{"formula": "hexagonal YbCdPb", "sg": "#186", "xc": "r²SCAN", "unit cell volume [Å³]": 162.5, "number of atoms in the cell": 6}
{"formula": "tetragonal Ta2IrGe2", "sg": "#127", "xc": "r²SCAN", "unit cell volume (Z = 2) [Å³]": 160.3}
{"formula": "monoclinic Gd2CoIrB4", "sg": "#11", "xc": "r²SCAN+rVV10", "cell volume (16 atoms) [Å³]": 194.7}
{"formula": "monoclinic AgNO3·H2O", "sg": "#5", "xc": "r²SCAN+D4", "unit cell volume (Z = 4) [Å³]": 359.7, "volume per atom [Å³]": 11.24}